1. BeTiCTe (space group R3m): PBEsol conventional cell volume (hexagonal axes, Z = 3) 179.5 Å³, volume per atom 14.96 Å³
2. MgSnCSe (space group R3m): rSCAN conventional cell volume (hexagonal axes) 261.7 Å³, number of formula units Z 3